Simulation summary

Calculations on PbCdCe₃Ca₃ (R3̄m) with GGA-PBEsol yield a unit cell volume (hexagonal axes) of 689.5 Å³, a number of formula units Z of 3 and a volume per atom of 28.73 Å³.

With r²SCAN+U, we obtain for AlCoLa₂O₆ (R3̄) a volume of the unit cell (hexagonal axes) of 327.9 Å³ and a number of formula units Z of 3.